Calculated properties

MgCoGe [#129] | r2SCAN | bulk modulus B0: 88 GPa
LaBi7Fe6(BO3)14 [#148] | r2SCAN+U | bulk modulus B0: 127 GPa